Computed values

Ag4SeF (P21/m) was studied in DFT (r2SCAN), where its cell volume (12 atoms) equals 228.6 Å³.

Mn3Se2S (P63/mmc) was studied in r²SCAN+rVV10, where its unit-cell volume equals 222.4 Å³ and its number of atoms in the cell equals 12.

Within DFT (r2SCAN), the cesium indium aluminum fluoride Cs₂InAlF₆ (Fm3̄m) is found to have a volume of the unit cell of 730.8 Å³ and a number of formula units Z of 4.

bcc aluminum was studied in DFT (r2SCAN), where its cell volume V equals 32.29 Å³ and its number of atoms in the cell equals 2.